crystal, space group, functional, result
Ca2AlNbO6, P21/c, r2SCAN + SOC, valence-band spin-splitting energy 0.00 meV; VB spin-splitting coefficient α 0.00 eV Å; conduction-band spin splitting 0.00 meV; conduction-band spin-splitting coefficient α 0.00 eV Å
tetragonal Na2ZnP2O7, "P42/mnm, #136", r2SCAN + SOC, valence-band spin-splitting energy 0.00 meV; VB spin-splitting coefficient α 0.00 eV Å; conduction-band spin splitting 0.00 meV; conduction-band spin-splitting coefficient α 0.00 eV Å
C13H11ClO3, P21, r2SCAN + SOC, valence-band spin-splitting energy 0.00 meV; conduction-band spin splitting 0.00 meV
LaNI, C2/m, r2SCAN + SOC, valence-band spin-splitting energy 0.00 meV; VB spin-splitting coefficient α 0.00 eV Å; conduction-band spin splitting 0.00 meV; conduction-band spin-splitting coefficient α 0.00 eV Å